Calculations on Ca2MnIr4Ge3 (space group P-4m2) with DFT-r2SCAN yield an energy above the hull (EAH) of 5 meV atom⁻¹, an atomization energy per atom of 5.44 eV per atom, an electronic DOS g(EF) of 0.33 per eV per atom, a γ_bare of 7.7 mJ/(mol K²), a theoretical density of 10.41 g/cm^3 and a ΔEf with SOC of -0.662 eV per atom.
Calculations on Sn2Ag2Sr (space group #139) with DFT-r2SCAN yield an energy above the hull (EAH) of 0.0 meV atom⁻¹, an atomization energy per atom of 3.19 eV per atom, an electronic DOS g(EF) of 0.32 per eV per atom, a γ_bare of 3.70 mJ/(mol K²), a theoretical density of 7.00 g/cm^3 and a ΔEf with SOC of -0.381 eV per atom.
With r2SCAN, harmonic, we obtain for CaHfO3 (calcium hafnate) (space group #148) an upper edge divided by lower edge of the lowest-frequency gap in the r2SCAN phonon spectrum (set to 1 without a gap) of 1.02, a DFT-r2SCAN zero point energy of 62.6 meV atom⁻¹ and an entropy of lattice vibrations at 298 K at the r2SCAN level of 100.0 J/(mol K). In the lab, CaHfO3 (Pnma) shows a standard entropy of 100.5 J/(mol K) (298 K).
With DFT-r2SCAN, we obtain for FeMnTlS3 (space group #2) an energy above the hull (EAH) of 62 meV atom⁻¹, an atomization energy per atom of 3.84 eV per atom, an electronic DOS g(EF) of 0.35 per eV per atom, a γ_bare of 4.92 mJ/(mol K²), a theoretical density of 4.95 g/cm^3 and a ΔEf with SOC of -0.673 eV per atom.